First-principles data

MACE-MPA-0 (machine-learned potential) predicts that tetragonal CoRuPd4Al6 [I4/mmm, no. 139] (remark: doubtful: the cell and its end members may not have kept one structure) has an excess enthalpy over a mechanical mixture of P4/mmm CoPd2Al3 and P4/mmm RuPd2Al3 of 1.482 meV atom⁻¹.